Compound & Symmetry & Theory & Result \\
\hline
CaBi(AsO4)2 & I-4 & r2SCAN meta-GGA & per-atom electron population of the occupied Bi(6s) states 1.7; occupied Bi 6s band centre relative to E$_F$ -8.39 eV; per-atom electron population of the occupied Bi(6p) states 1.2; occupied Bi 6p band centre relative to E$_F$ -4.51 eV; per-atom electron population of the occupied As(4s) states 0.5; occupied As 4s band centre relative to E$_F$ -8.50 eV \\
Sc$_4$In$_3$Ge & Pmm2 & r2SCAN meta-GGA & per-atom electron population of the occupied Ge(4s) states 1.4; occupied Ge 4s band centre relative to E$_F$ -8.60 eV; per-atom electron population of the occupied Ge(4p) states 3.3; occupied Ge 4p band centre relative to E$_F$ -2.59 eV \\
BaAgScTe$_3$ & Cmcm & r2SCAN+rVV10 & per-atom electron population of the occupied Te(5s) states 1.8; DOS-weighted average of E − E$_{VBM}$ over occupied Te 5s states -11.08 eV; per-atom electron population of the occupied Te(5p) states 4.9; DOS-weighted average of E − E$_{VBM}$ over occupied Te 5p states -2.57 eV \\
C$_{14}$H$_{14}$N$_4$O$_3$ & P$\bar{1}$ & r2SCAN+rVV10 & per-atom electron population of the occupied N(2p) states 2.8; DOS-weighted average of E − E$_{VBM}$ over occupied N 2p states -6.09 eV \\
BaPdIrO$_6$ & P312 & r2SCAN meta-GGA & per-atom electron population of the occupied Ba(5p) states 5.9; DOS-weighted average of E − E$_{VBM}$ over occupied Ba 5p states -11.06 eV; per-atom electron population of the occupied Pd(4d) states 7.8; DOS-weighted average of E − E$_{VBM}$ over occupied Pd 4d states -4.08 eV; per-atom electron population of the occupied Ir(5d) states 6.1; DOS-weighted average of E − E$_{VBM}$ over occupied Ir 5d states -4.92 eV \\
Sc2Br2Cl & C2/m & r2SCAN+rVV10 & per-atom electron population of the occupied Sc(3d) states 1.7; DOS-weighted average of E − E$_{VBM}$ over occupied Sc 3d states -2.06 eV; per-atom electron population of the occupied Br(4p) states 5.4; DOS-weighted average of E − E$_{VBM}$ over occupied Br 4p states -4.48 eV; per-atom electron population of the occupied Cl(3p) states 5.4; DOS-weighted average of E − E$_{VBM}$ over occupied Cl 3p states -5.96 eV \\
CaRh$_4$Bi$_{12}$ & Im$\bar{3}$ & r2SCAN+rVV10 & per-atom electron population of the occupied Rh(4d) states 8.4; occupied Rh 4d band centre relative to E$_F$ -2.79 eV; per-atom electron population of the occupied Bi(6s) states 1.8; occupied Bi 6s band centre relative to E$_F$ -11.17 eV; per-atom electron population of the occupied Bi(6p) states 3.2; occupied Bi 6p band centre relative to E$_F$ -3.06 eV \\
Ra$_6$EuCl$_2$F$_{12}$ & P$\bar{6}$ & r2SCAN meta-GGA & per-atom electron population of the occupied F(2p) states 5.6; DOS-weighted average of E − E$_{VBM}$ over occupied F 2p states -6.74 eV \\
Co(NH$_3$)$_3$(CN)$_3$ & R$\bar{3}$ & r2SCAN+rVV10 & per-atom electron population of the occupied H(1s) states 0.4; DOS-weighted average of E − E$_{VBM}$ over occupied H 1s states -6.51 eV \\
LiHg2I & Cmcm & r2SCAN+rVV10 & per-atom electron population of the occupied Hg(5d) states 10; occupied Hg 5d band centre relative to E$_F$ -7.21 eV; per-atom electron population of the occupied I(5p) states 5.7; occupied I 5p band centre relative to E$_F$ -3.94 eV \\
Mo$_3$NiRh$_4$ & I4/mmm & r2SCAN meta-GGA & per-atom electron population of the occupied Mo(4d) states 5.1; occupied Mo 4d band centre relative to E$_F$ -3.00 eV; per-atom electron population of the occupied Ni(3d) states 8.8; occupied Ni 3d band centre relative to E$_F$ -1.83 eV; per-atom electron population of the occupied Rh(4d) states 8.2; occupied Rh 4d band centre relative to E$_F$ -3.26 eV \\
SrPb$_2$MgCl$_8$ & P2/m & r2SCAN+rVV10 & per-atom electron population of the occupied Pb(6s) states 2.0; DOS-weighted average of E − E$_{VBM}$ over occupied Pb 6s states -5.91 eV; per-atom electron population of the occupied Pb(6p) states 1.2; per-atom electron population of the occupied Cl(3p) states 5.6; DOS-weighted average of E − E$_{VBM}$ over occupied Cl 3p states -1.92 eV \\
NbCoGa & P6$_3$/mmc & r2SCAN meta-GGA & per-atom electron population of the occupied Ga(4p) states 2.5; occupied Ga 4p band centre relative to E$_F$ -3.17 eV \\
Ca$_6$Mg$_3$Al & P2$_1$/m & r2SCAN meta-GGA & per-atom electron population of the occupied Al(3p) states 3.6; occupied Al 3p band centre relative to E$_F$ -1.11 eV \\
triclinic C7H9AuN4S2 & P-1 & r2SCAN+rVV10 & per-atom electron population of the occupied H(1s) states 0.6; DOS-weighted average of E − E$_{VBM}$ over occupied H 1s states -6.95 eV; per-atom electron population of the occupied S(3p) states 4.3; DOS-weighted average of E − E$_{VBM}$ over occupied S 3p states -3.74 eV \\
CsCuMnSe$_3$ & P2$_1$/m & r2SCAN+rVV10 & per-atom electron population of the occupied Cs(5p) states 6.0; occupied Cs 5p band centre relative to E$_F$ -9.13 eV; per-atom electron population of the occupied Cu(3d) states 9.7; occupied Cu 3d band centre relative to E$_F$ -2.48 eV; per-atom electron population of the occupied Mn(3d) states 5.3; occupied Mn 3d band centre relative to E$_F$ -3.69 eV \\
Hf4C3S & P63/mmc & r2SCAN meta-GGA & per-atom electron population of the occupied Hf(5d) states 2.9; per-atom electron population of the occupied C(2p) states 3.4; occupied C 2p band centre relative to E$_F$ -3.85 eV; per-atom electron population of the occupied S(3p) states 4.6; occupied S 3p band centre relative to E$_F$ -5.75 eV \\
tetragonal iron cobalt gold nitride (FeCo2AuN) & P4/mmm & r2SCAN meta-GGA & per-atom electron population of the occupied N(2p) states 4.4; occupied N 2p band centre relative to E$_F$ -6.62 eV \\
ScNbGe & P4/nmm & r2SCAN meta-GGA & per-atom electron population of the occupied Sc(3d) states 1.8; occupied Sc 3d band centre relative to E$_F$ -1.72 eV; per-atom electron population of the occupied Nb(4d) states 4.3; occupied Nb 4d band centre relative to E$_F$ -2.11 eV; per-atom electron population of the occupied Ge(4s) states 1.4; occupied Ge 4s band centre relative to E$_F$ -8.96 eV \\
CaMg$_2$Ag$_3$ & P4/mmm & r2SCAN meta-GGA & per-atom electron population of the occupied Ag(4d) states 9.9; occupied Ag 4d band centre relative to E$_F$ -5.21 eV \\
C$_{17}$H$_8$Fe$_2$O$_5$ & P$\bar{1}$ & r2SCAN+rVV10 & per-atom electron population of the occupied Fe(3d) states 6.8; DOS-weighted average of E − E$_{VBM}$ over occupied Fe 3d states -1.95 eV; per-atom electron population of the occupied H(1s) states 0.7; DOS-weighted average of E − E$_{VBM}$ over occupied H 1s states -6.55 eV; per-atom electron population of the occupied C(2p) states 2.6; DOS-weighted average of E − E$_{VBM}$ over occupied C 2p states -5.61 eV \\
K$_2$CuBr$_2$Cl$_2$ & Fmmm & r2SCAN+U+rVV10 & per-atom electron population of the occupied Cl(3p) states 5.6; DOS-weighted average of E − E$_{VBM}$ over occupied Cl 3p states -2.27 eV \\
Ag5SiO4 & Pnnm & r2SCAN meta-GGA & per-atom electron population of the occupied Ag(4d) states 9.9; DOS-weighted average of E − E$_{VBM}$ over occupied Ag 4d states -2.79 eV; per-atom electron population of the occupied Si(3p) states 0.9; DOS-weighted average of E − E$_{VBM}$ over occupied Si 3p states -5.00 eV; per-atom electron population of the occupied O(2p) states 5.1; DOS-weighted average of E − E$_{VBM}$ over occupied O 2p states -3.58 eV \\
FeNiPt6 & P4/mmm & r2SCAN meta-GGA & per-atom electron population of the occupied Fe(3d) states 6.4; occupied Fe 3d band centre relative to E$_F$ -4.06 eV; per-atom electron population of the occupied Ni(3d) states 8.7; occupied Ni 3d band centre relative to E$_F$ -1.78 eV; per-atom electron population of the occupied Pt(5d) states 9.0; occupied Pt 5d band centre relative to E$_F$ -3.65 eV \\